Simulation summary

Formula & Space group & Functional & Mean distance from Ge to its 4 nearest neighbours [Å] & Mean distance from Si to its 4 nearest neighbours [Å] \\
\hline
ordered PtSi0.5Ge1.5 & Pm & r2SCAN meta-GGA & 2.529 & 2.440 \\